DFT results

1. CaMg3O4 in Cmmm: derived from diffusion Monte Carlo on cohesion (with LDA's fixed nodes) and from the RPA on formation and cohesion (on r²SCAN's orbitals) cohesive energy missed by the RPA 0.19 eV/atom